DFT results

- orthorhombic VCrIrPt (Pmmm, No. 47): r²SCAN shortest Cr–Pt distance 2.67 Å, shortest V–Ir distance 2.67 Å
- monoclinic La5Pt2 (C2/c, No. 15): r²SCAN shortest La–Pt distance 2.92 Å
- monoclinic Zn2(PO4)F (C2/c, No. 15): r²SCAN shortest P–O distance 1.54 Å, shortest Zn–F distance 1.98 Å
- BiCdS2Br (C2/m): r²SCAN shortest Bi–S distance 2.60 Å, shortest Cd–S distance 2.61 Å, shortest Cd–Br distance 2.80 Å
- orthorhombic CrP2F (Cmcm, No. 63): r²SCAN shortest Cr–F distance 2.03 Å, minimum P–P interatomic distance 2.22 Å
- monoclinic Ba3Ag4Ge2 (C2/m, No. 12): r²SCAN shortest Ag–Ge distance 2.59 Å, shortest Ba–Ag distance 3.44 Å
- orthorhombic Ba4SbOTe (Cmcm, No. 63): r2SCAN+rVV10 shortest Ba–O distance 2.61 Å, shortest Ba–Sb distance 3.40 Å, shortest Ba–Te distance 3.66 Å
- triclinic C7H11NNiO8 (P-1, No. 2): r2SCAN+U+rVV10 shortest H–O distance 0.97 Å, shortest H–C distance 1.08 Å, shortest C–O distance 1.24 Å, shortest N–C distance 1.33 Å, minimum C–C interatomic distance 1.39 Å, shortest Ni–O distance 2.04 Å
- trigonal Sr3Ni2Cu2P4 (P-3m1, No. 164): r²SCAN shortest Ni–P distance 2.15 Å, shortest Cu–P distance 2.29 Å, shortest Sr–P distance 3.03 Å
- orthorhombic CaGdNi2Zn (Imm2, No. 44): r²SCAN shortest Ni–Zn distance 2.49 Å, shortest Ca–Ni distance 2.88 Å, shortest Gd–Ni distance 2.93 Å
- SrLaPd (Cmcm): r2SCAN+rVV10 minimum Pd–Pd interatomic distance 2.98 Å, shortest La–Pd distance 3.01 Å, shortest Sr–Pd distance 3.30 Å
- tetragonal Ti3Mn2Ir (P4/mmm, No. 123): r²SCAN shortest Ti–Mn distance 2.55 Å, shortest Ti–Ir distance 2.68 Å
- orthorhombic Li2VO2(PO4) (Pna2_1, No. 33): r²SCAN shortest P–O distance 1.51 Å, shortest V–O distance 1.63 Å, shortest Li–O distance 1.96 Å
- monoclinic C14H9Cu2N5S2 (P2_1, No. 4): r2SCAN+rVV10 shortest N–H distance 1.02 Å, shortest C–H distance 1.08 Å, shortest C–N distance 1.17 Å, minimum C–C interatomic distance 1.38 Å, shortest C–S distance 1.64 Å, shortest Cu–N distance 1.88 Å
- monoclinic C9H13NO2S (P2_1, No. 4): r2SCAN+rVV10 shortest H–N distance 1.02 Å, shortest C–H distance 1.08 Å, minimum C–C interatomic distance 1.39 Å, shortest O–S distance 1.44 Å
- orthorhombic NaPd3H2 (Cmmm, No. 65): r²SCAN shortest Pd–H distance 1.84 Å, shortest Na–H distance 2.45 Å
- tetragonal Y3Ag2In (P4/mmm, No. 123): r²SCAN shortest Y–Ag distance 3.13 Å, shortest Y–In distance 3.25 Å
- monoclinic La6Ru2Ge (C2/c, No. 15): r²SCAN shortest La–Ru distance 2.70 Å, shortest La–Ge distance 3.09 Å
- monoclinic CsHgF4 (C2/c, No. 15): r²SCAN shortest Hg–F distance 2.04 Å, shortest Cs–F distance 2.94 Å
- RhAuBi4 (C2/c): r2SCAN+rVV10 shortest Rh–Bi distance 2.78 Å, shortest Au–Bi distance 2.94 Å
- tetragonal AgInTe2 (P-4m2, No. 115): r2SCAN+rVV10 shortest Ag–Te distance 2.76 Å, shortest In–Te distance 2.82 Å
- tetragonal Nb2CoAu (P4/mmm, No. 123): r²SCAN shortest Nb–Co distance 2.66 Å, minimum Au–Au interatomic distance 2.80 Å
- orthorhombic Y2WO6 (P2_12_12_1, No. 19): r²SCAN shortest W–O distance 1.83 Å, shortest Y–O distance 2.21 Å
- monoclinic CsZnMnCl5 (C2/c, No. 15): r2SCAN+U+rVV10 shortest Zn–Cl distance 2.27 Å, shortest Mn–Cl distance 2.42 Å, shortest Cs–Cl distance 3.31 Å
- tetragonal La3Zn2 (I4/mmm, No. 139): r²SCAN shortest La–Zn distance 3.20 Å
- tetragonal SrMgAgAu2 (I-4m2, No. 119): r²SCAN minimum Au–Au interatomic distance 2.79 Å, shortest Ag–Au distance 2.81 Å, shortest Mg–Au distance 2.81 Å, shortest Sr–Au distance 3.28 Å
- PbPdIO6 (C2): r²SCAN shortest I–O distance 1.86 Å, shortest Pd–O distance 2.01 Å, shortest Pb–O distance 2.50 Å
- BaY2S4 (Cmcm): r2SCAN+rVV10 shortest Y–S distance 2.65 Å, shortest Ba–S distance 3.06 Å
- orthorhombic KLiU2S4 (Cmcm, No. 63): r²SCAN shortest Li–S distance 2.38 Å, shortest U–S distance 2.81 Å, shortest K–S distance 3.21 Å
- orthorhombic VO2 (Pbca, No. 61): r²SCAN shortest V–O distance 1.75 Å
- Ni4Pd5 (I4/mmm): r²SCAN minimum Ni–Ni interatomic distance 2.45 Å, shortest Ni–Pd distance 2.60 Å, minimum Pd–Pd interatomic distance 2.61 Å
- UPu2Cl8 (C2/m): r2SCAN+rVV10 shortest Pu–Cl distance 2.77 Å, shortest U–Cl distance 2.86 Å